{"compound": "Ni5Mg2Si4", "space_group": "Fmmm, no. 69", "method": "r2SCAN", "conventional cell volume (44 atoms) [Å³]": 597.5}
{"compound": "CdClI", "space_group": "C2/m, no. 12", "method": "r2SCAN+rVV10", "conventional cell volume (Z = 4) [Å³]": 366.6}
{"compound": "In3GaO6", "space_group": "R-3", "method": "r2SCAN+rVV10", "conventional cell volume (hexagonal axes) [Å³]": 726.0, "number of formula units Z": 6, "volume per atom [Å³]": 12.10}
{"compound": "LaIr2Al5", "space_group": "Immm", "method": "r2SCAN", "conventional cell volume (Z = 2) [Å³]": 296.5}